* C3H5N3O4 in Cc, #9: PET-MAD-S 1.6+D3(BJ) (machine-learned potential) unit cell volume 546.4 Å³, number of atoms in the cell 60
* scandium titanium nitride ScTi2N2 in R-3m, #166: r²SCAN conventional cell volume (hexagonal axes, 15 atoms) 179.7 Å³
* LaInOSe2 in Aem2, #39: AM05 unit-cell volume 452.3 Å³, number of formula units Z 4
* scandium cobalt silicide Sc2Co3Si in P6_3/mmc, #194: r²SCAN unit cell volume (12 atoms) 165.8 Å³, volume per atom 13.82 Å³
* Ca2GeS4 in Fddd, #70: HSE06 cell volume (56 atoms) 1404 Å³, volume per atom 25.08 Å³
* potassium mercury oxide K2HgO2 in I4/mmm, #139: PBE conventional cell volume (10 atoms) 225.9 Å³
* tetragonal lead tin fluoride: r²SCAN+rVV10 volume of the conventional unit cell (12 atoms) 187.4 Å³
* calcium hafnium oxide Ca3Hf2O7 in I4/mmm, #139: revPBE0 unit cell volume 338.9 Å³, number of formula units Z 2